{"formula": "tetragonal Fe₈Ge", "sg": "I4/mmm, tetragonal", "xc": "r2SCAN", "log moment slope with log volume": 0.70, "hydrostatic bulk modulus [GPa]": 150}
{"formula": "SrFe3Cr9O19", "sg": "P63/mmc", "xc": "r²SCAN+U", "field gradient Vzz (Sr) [×10²¹ V/m²]": -4.68, "field gradient's asymmetry (Sr)": 0.00, "quadrupole coupling size (Sr) [MHz]": 34.5, "highest NQR line (Sr) [MHz]": 5.75}